compound & space group & functional & conventional cell volume [Å³] & number of atoms in the cell \\
\hline
Ti₂CoCu & P4/nmm & PET-OMat-S (machine-learned potential) & 110.9 & 8 \\